First-principles data

tetragonal BiMgCa (I4/mmm) by PET-OMat-S (machine-learned potential) → cell volume 345.0 Å³, number of atoms in the cell 12